Calculated properties

Calculations on KCaI3 in Cmcm with DFT (PBE) yield a cell volume per atom of 42.0 Å3/atom.